Simulation summary

Pm-3m LaCd(110) on I-42m Cu2CdGeSe4(001)
functional: r2SCAN+rVV10
shortest distance across: 2.70 Å
interface dipole: -1.48 eV

rhodochrosite (manganese carbonate), +1% [0001] uniaxial strain
functional: mBJ
largest spin moment on one atom: 4.601 μB
measured: unstrained MnCO3 (calcite, R-3c): ordered moment 5 μB (for Mn)

RuIrO₄ (1 1 0) surface in I4₁md, tetragonal, terminated by 2 O, with RuIr beneath
functional: r2SCAN
tensile surface stress averaged over directions: 1.7 N/m

Zn in place of Al or In at the interface of In0.5Al0.5As on InP(001), 0.72×10¹⁴ per cm²
functional: r2SCAN
segregation energy (from the interior of InP): -0.03 eV
segregation energy (from the interior of In0.5Al0.5As): 0.00 eV

K₂PmDySe₄ in P2/m, monoclinic
functional: r2SCAN+rVV10 shifted to the HSE06 gap
refractive index at long wavelengths: 2.29
electronic permittivity: 5.26
refractive index at 589 nm: 2.45
birefringence at long wavelengths: 0.135
birefringence at 589 nm: 0.188
onset of direct absorption at 1 per μm: 3.31 eV

Sb₃Te in R3̄m, rhombohedral
functional: r2SCAN+rVV10
permittivity at 633 nm (ε1): -37
permittivity at 633 nm (ε2): 11

wolframite-type gallium tantalate
functional: PET-OMAD-S (machine-learned potential)
volume: 10.6 Å³/atom

Zr₅Ru₄Ag in P4/mmm, tetragonal
functional: r2SCAN
states at the Fermi level per eV per atom of its element (Zr 4d): 0.49
states at the Fermi level per eV per atom of its element (Ru 4d): 0.21
states at the Fermi level per eV per atom of its element (Ag 4d): 0.082

WSeS (tungsten sulfoselenide) in P6̄m2, hexagonal, S on the W site, Wyckoff position 1d (1/3, 2/3, 0.5), most favorable growth conditions for the defect
functional: r2SCAN+rVV10 with HSE06 band edges
formation energy with Fermi level at valence band top (charge +1): 3.80 eV
formation energy with Fermi level at valence band top (charge 0): 3.79 eV
formation energy with Fermi level at valence band top (charge -1): 4.78 eV
formation energy with Fermi level at valence band top (charge -2): 6.26 eV

K₂SnCl₄·H₂O in Pnma, orthorhombic
functional: r2SCAN
field gradient Vzz (K): -1.31 ×10²¹ V/m²
field gradient's asymmetry (K): 0.45
quadrupole coupling size (K): 1.91 MHz
highest NQR line (K): 0.988 MHz
field gradient Vzz (Sn): -13.0 ×10²¹ V/m²
field gradient's asymmetry (Sn): 0.04

bcc tantalum(110)/half-Heusler LiAlSi(110) interface
functional: r2SCAN+rVV10 with HSE06 band edges
remark: this method failed a lab check: a barrier's change between two metals on one substrate
electron barrier: 0.211 eV
hole barrier: 0.253 eV

Pb₂Ti₃O₈ in C2/m, monoclinic
functional: r2SCAN+rVV10 and r2SCAN
mean longitudinal polar phonon: 68 meV